DFT results

Within DFT (PBEsol), CoIn2 in Fddd is found to have a formation energy per atom of -0.02 eV atom⁻¹.
Within DFT (r2SCAN), Sr<sub>2</sub>Pd<sub>5</sub>Sb<sub>2</sub> in P4/mmm is found to have a N(E<sub>F</sub>) with SOC of 0.41 per eV per atom.
Ba<sub>2</sub>Cd(BO<sub>3</sub>)<sub>2</sub> in C2/m (T = 300 K) was studied in DFT (r2SCAN), where its ω at 50% κ<sub>ph</sub> accumulation (100 nm grains) equals 57 1/cm and its ω at 90% κ<sub>ph</sub> accumulation (100 nm grains) equals 222 1/cm.
Within DFT (r2SCAN), Pd<sub>7</sub>Au<sub>2</sub> in P-31m is found to have a magnitude of the Pd spin magnetic moment with spin-orbit coupling of 0.25 μB and a net spin moment μ<sub>S</sub> from a spin-orbit calculation of 1.72 μB per formula unit.
Hg<sub>3</sub>SeTe<sub>2</sub> in C2 was studied in hybrid DFT (HSE06) (remark: doubtful: it includes the strain energy of another functional's geometry), where its formation energy per atom equals -0.20 eV atom⁻¹.
Sc<sub>6</sub>RuRh in I4/mmm was studied in DFT (r2SCAN), where its d ln μ/d ln V of the magnetic moment μ equals -0.08 and its modulus of hydrostatic compression equals 75.9 GPa.
tristrontium tungstate (Sr<sub>3</sub>WO<sub>6</sub>) in P2<sub>1</sub>/c was studied in DFT (r2SCAN), where its electron polaron coupling constant α equals 3.25, its electron polaron binding energy E<sub>p</sub> equals 214 meV, its electron polaron effective mass equals 2.1 m₀ and its averaged LO-phonon energy E<sub>LO</sub> equals 63 meV.
melt-quenched amorphous Sn<sub>0.61</sub>Si<sub>0.27</sub>In<sub>0.12</sub>O<sub>1.94</sub> was studied in r²SCAN with HSE06's shift (remark: a learned potential made the glass), where its refractive index at 633 nm equals 1.910.